Y2PSe (R-3m) / DFT-r2SCAN / plasma frequency 4.6 eV / rms Fermi velocity √⟨v_F²⟩ 0.75 ×10⁶ m/s / logarithmic moment ωln of the Eliashberg function 19 meV / coupling-weighted RMS phonon energy 22 meV / λ⟨ω²⟩ 140 meV² / phonon energy at 50% of the integrated e-ph coupling strength λ 18 meV
LaNi2Ga5 (Immm, orthorhombic) / DFT-r2SCAN / plasma frequency 5.0 eV / rms Fermi velocity √⟨v_F²⟩ 0.72 ×10⁶ m/s / logarithmic moment ωln of the Eliashberg function 13 meV / coupling-weighted RMS phonon energy 16 meV / λ⟨ω²⟩ 89 meV² / phonon energy at 50% of the integrated e-ph coupling strength λ 13 meV
Au3TiTe4 (P-43m, cubic) / PBEsol + SOC / plasma frequency 2.4 eV / rms Fermi velocity √⟨v_F²⟩ 0.33 ×10⁶ m/s / DOS at EF summed over both spin channels 0.59 per eV per atom / electron–phonon coupling constant λ 0.54 / transport e-ph coupling strength (λtr) 0.53 / phonon energy at which the cumulative transport electron-phonon coupling reaches half its total 5.8 meV
SrPd2SnSi (P4/nmm, tetragonal) / DFT-r2SCAN / plasma frequency along the a axis 5.5 eV / ωp (E ∥ c) 2.7 eV
fcc Ir (Fm-3m) / PBEsol + SOC / plasma frequency 10.1 eV / rms Fermi velocity √⟨v_F²⟩ 0.78 ×10⁶ m/s / DOS at EF summed over both spin channels 0.89 per eV per atom / electron–phonon coupling constant λ 0.40 / transport e-ph coupling strength (λtr) 0.45 / phonon energy at which the cumulative transport electron-phonon coupling reaches half its total 19 meV; vs experiment: electron–phonon coupling constant = 0.34 (by McMillan's formula)
V4GaC3 (P63/mmc, hexagonal) / DFT-r2SCAN / plasma frequency along the a axis 3.0 eV / ωp (E ∥ c) 1.5 eV
Pt7Sb (Fm-3m, cubic) / PBEsol + SOC / plasma frequency 3.2 eV / rms Fermi velocity √⟨v_F²⟩ 0.23 ×10⁶ m/s / DOS at EF summed over both spin channels 1.13 per eV per atom / electron–phonon coupling constant λ 0.46 / transport e-ph coupling strength (λtr) 0.48 / phonon energy at which the cumulative transport electron-phonon coupling reaches half its total 9.9 meV
Ti6CN (P-31c, trigonal) / DFT-r2SCAN / plasma frequency along the a axis 1.9 eV / ωp (E ∥ c) 1.6 eV
Sc2HfAl9 (P4/mmm, tetragonal) / DFT-r2SCAN / plasma frequency 5.5 eV / rms Fermi velocity √⟨v_F²⟩ 0.80 ×10⁶ m/s / DOS at EF summed over both spin channels 0.31 per eV per atom / electron–phonon coupling constant λ 0.26 / transport e-ph coupling strength (λtr) 0.28 / phonon energy at which the cumulative transport electron-phonon coupling reaches half its total 30 meV
D022 TaGa3 / DFT-r2SCAN / plasma frequency along the a axis 2.5 eV / ωp (E ∥ c) 2.5 eV
LaPt4Ge12 (Im-3) / DFT-r2SCAN / plasma frequency 3.6 eV / rms Fermi velocity √⟨v_F²⟩ 0.37 ×10⁶ m/s / DOS at EF summed over both spin channels 0.71 per eV per atom / electron–phonon coupling constant λ 1.24 / transport e-ph coupling strength (λtr) 1.21 / phonon energy at which the cumulative transport electron-phonon coupling reaches half its total 13 meV
orthorhombic tungsten diphosphide / PBEsol + SOC / plasma frequency 2.3 eV / rms Fermi velocity √⟨v_F²⟩ 0.38 ×10⁶ m/s / logarithmic moment ωln of the Eliashberg function 26 meV / coupling-weighted RMS phonon energy 32 meV / λ⟨ω²⟩ 220 meV² / phonon energy at 50% of the integrated e-ph coupling strength λ 22 meV
Y2HfN3 (P-3m1, trigonal) / PBEsol + SOC / plasma frequency 5.3 eV / rms Fermi velocity √⟨v_F²⟩ 0.88 ×10⁶ m/s / DOS at EF summed over both spin channels 0.18 per eV per atom / electron–phonon coupling constant λ 0.36 / transport e-ph coupling strength (λtr) 0.42 / phonon energy at which the cumulative transport electron-phonon coupling reaches half its total 51 meV
Sr3Al2Sn2 (Immm, orthorhombic) / PBEsol + SOC / plasma frequency along the a axis 3.0 eV / ħω_p,b 2.6 eV / ωp (E ∥ c) 1.0 eV
ScCuSi (Pnma, orthorhombic) / DFT-r2SCAN / plasma frequency along the a axis 1.5 eV / ħω_p,b 2.3 eV / ωp (E ∥ c) 2.3 eV
CaLaPt2 (Amm2, orthorhombic) / PBEsol + SOC / plasma frequency along the a axis 4.2 eV / ħω_p,b 4.1 eV / ωp (E ∥ c) 3.5 eV
Hf2Au (I4/mmm, tetragonal) / PBEsol + SOC / plasma frequency 3.7 eV / rms Fermi velocity √⟨v_F²⟩ 0.50 ×10⁶ m/s / DOS at EF summed over both spin channels 0.41 per eV per atom / electron–phonon coupling constant λ 0.38 / transport e-ph coupling strength (λtr) 0.41 / phonon energy at which the cumulative transport electron-phonon coupling reaches half its total 6.1 meV
D03 trimanganese silicide / DFT-PBEsol / majority-spin plasma energy 2.9 eV / density of states at the Fermi energy in the majority spin channel 0.96 per eV per atom / majority-spin electron–phonon coupling constant λ 0.77 / transport EPC parameter in the majority spin channel 0.86
ScHfB4 (P6/mmm, hexagonal) / PBEsol + SOC / plasma frequency 5.4 eV / rms Fermi velocity √⟨v_F²⟩ 0.70 ×10⁶ m/s / DOS at EF summed over both spin channels 0.22 per eV per atom / electron–phonon coupling constant λ 0.24 / transport e-ph coupling strength (λtr) 0.26 / phonon energy at which the cumulative transport electron-phonon coupling reaches half its total 62 meV
Y2B3C2 (Cmmm, orthorhombic) / DFT-r2SCAN / plasma frequency 4.7 eV / rms Fermi velocity √⟨v_F²⟩ 0.59 ×10⁶ m/s / DOS at EF summed over both spin channels 0.30 per eV per atom / electron–phonon coupling constant λ 0.53 / transport e-ph coupling strength (λtr) 0.56 / phonon energy at which the cumulative transport electron-phonon coupling reaches half its total 46 meV
Ba2PdPtIn4 (Amm2, orthorhombic) / PBEsol + SOC / plasma frequency 3.7 eV / rms Fermi velocity √⟨v_F²⟩ 0.58 ×10⁶ m/s / DOS at EF summed over both spin channels 0.39 per eV per atom / electron–phonon coupling constant λ 0.33 / transport e-ph coupling strength (λtr) 0.33 / phonon energy at which the cumulative transport electron-phonon coupling reaches half its total 8.9 meV
CrRh2Te4 (C2/m) / DFT-PBEsol / plasma energy ħω_p per spin 1.7 eV / DOS at EF per spin channel 0.26 per eV per atom / λep in each spin channel 0.42 / transport electron-phonon coupling constant for each spin channel 0.42
YPdIn (P-62m, hexagonal) / DFT-r2SCAN / plasma frequency 3.8 eV / rms Fermi velocity √⟨v_F²⟩ 0.36 ×10⁶ m/s / DOS at EF summed over both spin channels 0.91 per eV per atom / electron–phonon coupling constant λ 0.75 / transport e-ph coupling strength (λtr) 0.73 / phonon energy at which the cumulative transport electron-phonon coupling reaches half its total 13 meV
CaAuIn2 (Cmcm, orthorhombic) / DFT-r2SCAN / plasma frequency 4.6 eV / rms Fermi velocity √⟨v_F²⟩ 0.82 ×10⁶ m/s / logarithmic moment ωln of the Eliashberg function 9.5 meV / coupling-weighted RMS phonon energy 12 meV / λ⟨ω²⟩ 42 meV² / phonon energy at 50% of the integrated e-ph coupling strength λ 10 meV
HoB2 (P6/mmm) / DFT-r2SCAN / plasma frequency 5.4 eV / rms Fermi velocity √⟨v_F²⟩ 0.69 ×10⁶ m/s / logarithmic moment ωln of the Eliashberg function 34 meV / coupling-weighted RMS phonon energy 49 meV / λ⟨ω²⟩ 1000 meV² / phonon energy at 50% of the integrated e-ph coupling strength λ 52 meV
Sc3Rh5B2 (P4/mbm, tetragonal) / DFT-r2SCAN / plasma frequency along the a axis 2.8 eV / ωp (E ∥ c) 5.1 eV
YTiNi (P4/nmm, tetragonal) / DFT-r2SCAN / plasma frequency 3.3 eV / rms Fermi velocity √⟨v_F²⟩ 0.28 ×10⁶ m/s / logarithmic moment ωln of the Eliashberg function 15 meV / coupling-weighted RMS phonon energy 19 meV / λ⟨ω²⟩ 170 meV² / phonon energy at 50% of the integrated e-ph coupling strength λ 16 meV
La3Sn7 (Cmmm, orthorhombic) / PBEsol + SOC / plasma frequency 3.6 eV / rms Fermi velocity √⟨v_F²⟩ 0.46 ×10⁶ m/s / logarithmic moment ωln of the Eliashberg function 9.3 meV / coupling-weighted RMS phonon energy 11 meV / λ⟨ω²⟩ 77 meV² / phonon energy at 50% of the integrated e-ph coupling strength λ 9.4 meV
YNi4As2 (P42/mnm) / DFT-r2SCAN / plasma frequency along the a axis 2.4 eV / ωp (E ∥ c) 3.6 eV
ordered Hf0.5Ti0.5N (I41/amd, tetragonal) / DFT-r2SCAN / plasma frequency 7.3 eV / rms Fermi velocity √⟨v_F²⟩ 0.76 ×10⁶ m/s / logarithmic moment ωln of the Eliashberg function 24 meV / coupling-weighted RMS phonon energy 34 meV / λ⟨ω²⟩ 1100 meV² / phonon energy at 50% of the integrated e-ph coupling strength λ 22 meV
LiCu2P2 (I4/mmm, tetragonal) / DFT-r2SCAN / plasma frequency 4.9 eV / rms Fermi velocity √⟨v_F²⟩ 0.84 ×10⁶ m/s / DOS at EF summed over both spin channels 0.18 per eV per atom / electron–phonon coupling constant λ 0.22 / transport e-ph coupling strength (λtr) 0.22 / phonon energy at which the cumulative transport electron-phonon coupling reaches half its total 18 meV
ThHg2 (P63/mmc, hexagonal) / PBEsol + SOC / plasma frequency along the a axis 2.1 eV / ωp (E ∥ c) 1.7 eV